AM05 gives tetragonal AlPt2 [I4/mmm, #139] a cell volume V (Z = 2) of 86.00 Å³ and a volume per atom of 14.33 Å³.

EAM (force field) gives D022 titanium trialuminide (remark: doubtful: it relaxed to a cell whose proportions differ from the given one's by over 8%) a cell volume V of 136.6 Å³ and a number of formula units Z of 2.

r2SCAN+rVV10 predicts that cubic PbTiO3 [Pm-3m] has a conventional cell volume (5 atoms) of 60.19 Å³ and a volume per atom of 12.04 Å³.

DFT-PBEsol predicts that tetragonal Ba2GaTaN4 [P4mm, #99] has a volume of the unit cell (Z = 1) of 130.3 Å³ and a volume per atom of 16.29 Å³.

r2SCAN+rVV10 gives ZrMo2O8 [C2/c] a cell volume V of 566.7 Å³, a number of formula units Z of 4 and a volume per atom of 12.88 Å³.

DFT-r2SCAN gives orthorhombic SrZnAl2S5 [Pna2_1, #33] a cell volume V (Z = 4) of 879.1 Å³.

r2SCAN+rVV10 gives cubic ordered CdTe0.25S0.75 [P-43m, #215] a cell volume (8 atoms) of 217.7 Å³.

DFT-HSE06 predicts that Cs3LuF6 [Fm-3m] has a cell volume V of 978.4 Å³ and a number of formula units Z of 4.

r2SCAN+SOC gives ZrNbSn [I4/mmm] a conventional cell volume (12 atoms) of 255.2 Å³.

HSEsol gives orthorhombic CuPS [Cmc2_1, #36] a unit cell volume (24 atoms) of 406.1 Å³ and a volume per atom of 16.92 Å³.

HSEsol gives Mg5Be11Ga2Te18 [P1] a unit cell volume of 918.4 Å³ and a number of atoms in the cell of 36.

MACE-MPA-0 (machine-learned potential) gives monoclinic Ag3BiS4 [C2/m, #12] a unit cell volume (16 atoms) of 340.7 Å³ and a volume per atom of 21.29 Å³.